DFT results

* LaMn$_4$P$_{12}$ in Im-3: r²SCAN unit cell volume (Z = 2) 506.9 Å³, volume per atom 14.91 Å³
* Ir$_2$Ru$_3$Si$_4$Zn in R-3m: r²SCAN unit cell volume (hexagonal axes) 380.4 Å³, number of formula units Z 3
* CoFe$_2$Ni in F222: PET-OMat-S (machine-learned potential) conventional cell volume 180.7 Å³, number of formula units Z 4, volume per atom 11.29 Å³
* ordered YAgTe$_{1.5}$Se$_{0.5}$ in Cm: GGA-PBEsol cell volume (16 atoms) 431.3 Å³, volume per atom 26.96 Å³
* Al$_3$AuHf$_3$Rh$_2$ in P-62m: SevenNet-0 (machine-learned potential) (remark: doubtful: it relaxed to a cell whose proportions differ from the given one's by over 8%) volume of the conventional unit cell (Z = 1) 156.0 Å³
* Ga$_3$InTe$_4$ in R3m: r2SCAN+rVV10 volume of the conventional unit cell (hexagonal axes) 1521 Å³, number of formula units Z 6
* Ge$_2$N$_8$SiSn$_3$ in R3m: r²SCAN unit cell volume (hexagonal axes) 471.7 Å³, number of formula units Z 3
* BiTi$_3$ in P6$_3$/mmc: r²SCAN unit cell volume 148.1 Å³, number of formula units Z 2, volume per atom 18.52 Å³
* cattierite (CoS$_2$): PET-OMATPES (a learned potential that was trained on r2SCAN), at its own relaxed structure and not DFT's unit cell volume (12 atoms) 169.0 Å³
* FePb$_4$S$_{14}$Sb$_6$ in P2$_1$/c: vdW-DF3-opt2 unit cell volume 1163 Å³, number of atoms in the cell 50, volume per atom 23.26 Å³
* rock-salt ScBi in Fm-3m: SevenNet-0 (machine-learned potential) unit cell volume 221.1 Å³, number of atoms in the cell 8
* CSe$_4$Y$_5$ in I4/m: HSE cell volume V (Z = 2) 447.3 Å³
* CuEuFS in P4/nmm: SevenNet-l3i5 (machine-learned potential) conventional cell volume 133.1 Å³, number of formula units Z 2
* AlGa$_3$Sb$_4$ in P-43m: HSE volume of the conventional unit cell 232.2 Å³, number of formula units Z 1
* CoFe$_3$Ni$_3$Pt in Cm: SevenNet-0 (machine-learned potential) unit cell volume (Z = 2) 186.3 Å³
* Ir$_2$KO$_{12}$Sr$_3$Ta$_2$ in Pn-3: r²SCAN volume of the unit cell (Z = 2) 502.4 Å³